Simulation summary

Crystal  Space group  System  Functional  Remark  Result  measured
BaHfBi₂  R3̄m, #166  ε_biax = -1% in the (0001) plane  LDA (VWN)  -  density of states within about 0.2 eV of the Fermi level 0.255 states/eV per atom; mean Fermi velocity 5.684 10⁵ m/s  -
Hf₆Ga₂C  P4/mmm, #123  -  rev-vdW-DF2  -  density of states within about 0.2 eV of the Fermi level 0.764 states/eV per atom  -
ScAuSn  P-62m  -  PBEsol  -  density of states within about 0.2 eV of the Fermi level 0.610 states/eV per atom; shear modulus (Hill average) 36.87 GPa; Young's modulus (Hill average) 98.85 GPa; elastic constant C11 159.1 GPa; elastic constant C12 74.90 GPa; elastic constant C13 84.95 GPa  -
LiAg₄  Immm, #71  -  r2SCAN  -  density of states within about 0.2 eV of the Fermi level 0.253 states/eV per atom; shear modulus (Hill average) 22.49 GPa; Young's modulus (Hill average) 61.70 GPa; Poisson's ratio (Hill average) 0.371; longitudinal speed of sound in a polycrystal 3.563 km/s; transverse speed of sound in a polycrystal 1.611 km/s  -
TiAlC  P4/nmm, #129  -  HSE06  -  density of states within about 0.2 eV of the Fermi level 0.386 states/eV per atom  -
Ti₆AgGe  P6̄m2, #187  -  HSE06  doubtful: the average over energy may be far from the value at the Fermi level itself, and can even change the other way  density of states within about 0.2 eV of the Fermi level 0.655 states/eV per atom  -
WMnNiAl  F4̄3m, #216  -  r2SCAN  -  density of states within about 0.2 eV of the Fermi level 1.061 states/eV per atom; mean Fermi velocity 2.668 10⁵ m/s  -
Mg₃La₃NiPd₂  P6̄2m, #189  ε_biax = +2% in the (101̄0) plane  TASK  -  density of states within about 0.2 eV of the Fermi level 0.690 states/eV per atom  -
CdSnSeTe  R3̄m, #166  -  rVV10+U  -  density of states within about 0.2 eV of the Fermi level 0.128 states/eV per atom  -
Ti₅Se₄  I4/m, #87  -  HSE12  -  density of states within about 0.2 eV of the Fermi level 0.488 states/eV per atom  -
Sr₂RuCoO₆  C2/m, #12  -  r2SCAN  -  density of states within about 0.2 eV of the Fermi level 1.059 states/eV per atom  -
HfTe  P6̄m2, #187  under 4 GPa pressure  HSE06  -  density of states within about 0.2 eV of the Fermi level 0.081 states/eV per atom  -
Cr2B  I4/mcm  (100) surface, 10.2 Å film  r2SCAN  doubtful  density of states within about 0.2 eV of the Fermi level 0.669 states/eV per atom; spin polarisation near the Fermi level 2.46 %; largest spin moment on one atom 3.158 μB  -
LaCuGe  P-6m2  +0.75% biaxial strain in the (0001) plane  WC  -  density of states within about 0.2 eV of the Fermi level 0.661 states/eV per atom; mean Fermi velocity 2.581 10⁵ m/s; energy relative to the unstrained cell 1.391 meV/atom; mean in-plane stress, positive in tension 1.343 GPa  -
PtIr  Pmmn, #59  -  PBEsol  -  density of states within about 0.2 eV of the Fermi level 1.102 states/eV per atom; mean Fermi velocity 4.091 10⁵ m/s; Drude plasma energy (mean over directions) 6.908 eV; resistivity times mean free path, ρλ (mean over directions) 5.710 10⁻¹⁶ Ω m²  -
Zn (zinc)  C2/m, #12  -  optB88-vdW  -  density of states within about 0.2 eV of the Fermi level 0.198 states/eV per atom; mean Fermi velocity 12.82 10⁵ m/s; Drude plasma energy (mean over directions) 8.707 eV; resistivity times mean free path, ρλ (mean over directions) 9.818 10⁻¹⁶ Ω m²  Zn (P63/mmc): plasma energy 10 eV
V₃S₂  I4/mmm, #139  -  LDA  -  density of states within about 0.2 eV of the Fermi level 0.660 states/eV per atom  -
In2Te  P63/mmc  -  LDA+SOC  -  density of states within about 0.2 eV of the Fermi level 0.285 states/eV per atom  -
LaRh₂P₂(100) surface  I4/mmm, #139  8.3 Å thick  BEEF-vdW  -  density of states within about 0.2 eV of the Fermi level 0.612 states/eV per atom  -
ScZr3Cu4  P4/mmm  (110) surface, 4.5 Å film  r2SCAN  -  density of states within about 0.2 eV of the Fermi level 1.067 states/eV per atom  -
Fe6TlGe  P4/mmm  -  WC  -  density of states within about 0.2 eV of the Fermi level 0.604 states/eV per atom; spin polarisation near the Fermi level -42.82 %; largest spin moment on one atom 2.477 μB  -
La₂In₃Ge  Pmm2, #25  -  r2SCAN+SOC  doubtful  density of states within about 0.2 eV of the Fermi level 0.421 states/eV per atom  -
BaNi₂SnSb  P4/nmm, #129  -  HSE06  doubtful  density of states within about 0.2 eV of the Fermi level 0.412 states/eV per atom  -
ZrNb₂Mn  P4/mmm, #123  +1.5% [110] uniaxial strain  WC  -  density of states within about 0.2 eV of the Fermi level 0.979 states/eV per atom; mean Fermi velocity 3.471 10⁵ m/s  -